CaCu3Se3 [R-3]; DFT (r2SCAN); width of hyperbolic range: 0.28 eV; mean interband ε2 from 800 to 2500 nm: 6.2
Au3GeSb [C2/m]; DFT (r2SCAN); width of hyperbolic range: 0.00 eV; mean interband ε2 from 800 to 2500 nm: 45
Y3Pd2Ga3Ge [P-62m]; DFT (r2SCAN); width of hyperbolic range: 0.00 eV; mean interband ε2 from 800 to 2500 nm: 37
Rh2Zn2B [P4/mbm]; DFT (r2SCAN); width of hyperbolic range: 0.65 eV; mean interband ε2 from 800 to 2500 nm: 12